When V4C2SSe (P-6m2, No. 187) is calculated with MACE-MPA-0 (machine-learned potential), the cell volume V (8 atoms) is 91.61 Å³.
When CrMnHfO6 (P312, No. 149) is calculated with r2SCAN, the conventional cell volume is 92.68 Å³ and the number of formula units Z is 1.
When Sn4Ge9Pb3 (P3m1, No. 156) is calculated with PET-OMAD-S (machine-learned potential), the unit cell volume (Z = 1) is 462.8 Å³.
We ran r2SCAN on Nb2VSe4 (C2/m) and found that its conventional cell volume is 278.5 Å³ and its number of atoms in the cell is 14.
When xenotime-type ScAsO4 is calculated with LDA, the unit cell volume is 268.1 Å³ and the number of atoms in the cell is 24.
We ran SCAN on Pd2Rb3CsH8 (P-4, No. 81) and found that its cell volume V (14 atoms) is 301.3 Å³.
When MnUSr2O6 (Fm-3m, No. 225) is calculated with SevenNet-l3i5 (machine-learned potential), the cell volume V is 592.3 Å³, the number of formula units Z is 4 and the volume per atom is 14.81 Å³.
When AlNi (P2_13, No. 198) is calculated with PBEsol, the unit cell volume (Z = 4) is 95.88 Å³.
We ran r2SCAN+rVV10 on Ir2SnSb (Pmc21) and found that its unit-cell volume (8 atoms) is 150.2 Å³.
We ran HSE06 on NaMn2AuP2 (I4mm) and found that its cell volume is 261.5 Å³ and its number of atoms in the cell is 12.
When AlYLa (P-6m2, No. 187) is calculated with r2SCAN, the unit cell volume (6 atoms) is 172.3 Å³.
We ran rev-vdW-DF2 on Ti4ZrSe10 (P-3m1) and found that its conventional cell volume is 331.1 Å³ and its number of formula units Z is 1.